Calculated properties

Within a dielectric-dependent hybrid + SOC, the interface of LaLuO$_{3}$ with Ba$_{x}$Pb$_{1-x}$ZrO$_{3}$ (x = 0.5) on a (001) Ba$_{0.5}$Pb$_{0.5}$ZrO$_{3}$ substrate is found to have a calculated first layer's gap of 6.588 eV and a calculated second layer's gap of 4.388 eV.